Simulation summary

MgO by DFT (LDA) -> computed band gap 4.62 eV; vs experiment: band gap 7.7 eV (rock salt)
hexagonal HgO, +1.5% uniaxial strain along [1-100], other dimensions held by PBE+D3(BJ) -> strain energy E_s 0.410 meV atom⁻¹, uniaxial stress σ (positive in tension) 0.702 GPa
orthorhombic BeAl2VO6 (space group Pna21, #33) by r²SCAN+U -> density ρ 4.02 g/cm^3, E_hull (compound itself excluded from the hull) 25 meV atom⁻¹
Ag2Mo2O7 (space group P21) by r²SCAN+rVV10 -> net magnetization 0.00 μB per atom
zinc-blende AlP (space group F-43m, #216) by DFT-PBEsol (remark: without LO-TO splitting) -> highest-frequency Γ mode without LO–TO splitting 435 cm^-1; vs experiment: zone-centre TO phonon 439.4 cm⁻¹ (zincblende, single crystal)
LiSrBi2I (space group P4/nmm) by rev-vdW-DF2 -> ΔE_f -0.88 eV atom⁻¹
monoclinic KZnSiP2 (space group C2/m, #12) by DFT-r2SCAN -> computed band gap 0.77 eV
1T-SnS2, at 4.5 GPa by PBE+D3(BJ) -> atomic volume 20.3 Å³ per atom
ZnTe, +0.5% biaxial strain in the (001) plane by DFT-PBEsol -> computed band gap 1.22 eV; vs experiment: unstrained ZnTe (sphalerite, F-43m): band gap 2.2 eV
LaZnSbO (space group P4/nmm), temperature: 300 by PET-MAD, anharmonic (SCPH), on a structure that the potential relaxed and DFT didn't -> MLIP-based SCPH lowest static phonon frequency of the superlattice at room temperature 25 cm^-1, lowest static phonon frequency among unit-cell-doubling modes at room temperature from SCPH using a machine-learning interatomic potential 25 cm^-1, static-limit frequency of the softest q = 0 optical phonon (if polar) at room temperature from SCPH with a machine-learned force field 54 cm^-1, anharmonicity metric σ_A (MLFF-based SCPH, T = 300 K) 0.25, vibrational contribution to the free energy at room temperature by SCPH with a machine-learned force field (MLFF) -28.7 meV atom⁻¹, SCPH stabilisation temperature with a machine-learned force field 0.0 K
KSi2BO6 (space group R3) by DFT-r2SCAN -> density ρ 2.63 g/cm^3, E_hull (compound itself excluded from the hull) 63 meV atom⁻¹, cohesive energy 6.13 eV atom⁻¹
NiFeS (space group Cmcm) by r²SCAN+rVV10 -> ΔE_f -0.27 eV atom⁻¹